Simulation summary

Compound & Space group & Case & Theory & Remark & Result \\
\hline
LuOF (lutetium oxyfluoride) & P2$_{1}$/c, No. 14 & - & PBE0 & - & band gap by PBE0 7.20 eV \\
LiMgCl$_{3}$ & P$\bar{3}$1m, No. 162 & - & G0W0@r2SCAN & - & calculated band gap by G0W0 8.63 eV \\
K3Na5S4 & P-43m & - & PET-OMAD-S (machine-learned potential) & - & volume 26.9 Å³/atom \\
BaZnSiO$_{4}$ (barium zinc orthosilicate) & Cc, No. 9 & - & PBE & - & calculated band gap 3.62 eV \\
Ti2CGe MAX phase & P63/mmc & at 3 GPa & PBEsol & - & density of states within about 0.2 eV of the Fermi level 0.385 states/eV per atom \\
Cs$_{3}$CoFeO$_{5}$ & Pc, No. 7 & - & r2SCAN+rVV10 & - & largest atomic moment 3.24 μB; magnetisation 0.00 T; lead of parallel spins over the best other order -406 meV per magnetic atom \\
AlTiCN & P3m1 & - & optB86b-vdW & doubtful: the gap is so narrow that the bands may be crossed or inverted & calculated smallest direct gap 0.933 eV \\
TiSi$_{2}$C$_{3}$ & I$\bar{4}$m2, No. 119 & +1% biaxial strain in the (001) plane, other dimensions held & PET-OMAD-S (machine-learned potential) & - & energy relative to the unstrained cell 3.018 meV/atom; mean in-plane stress, positive in tension 4.226 GPa \\
RbHTeO$_{3}$ & P1, No. 1 & - & r2SCAN, static, by perturbation theory & - & powder's static d 4.15 pm/V; static d for like polarisations in the best direction 9.63 pm/V \\
CsK$_{2}$La$_{3}$S$_{6}$ & C2/m, No. 12 & - & PET-OMAD-S (machine-learned potential) & - & bulk modulus 38 GPa \\
AgLi & I4$_{1}$/amd, No. 141 & - & PBEsol & - & elastic Debye temperature 244.9 K \\
LiBe$_{2}$AlS$_{4}$ & I$\bar{4}$, No. 82 & - & DD-r2SCANH & - & excess of the least direct gap over the band gap by DD-r2SCANH 0.00 eV \\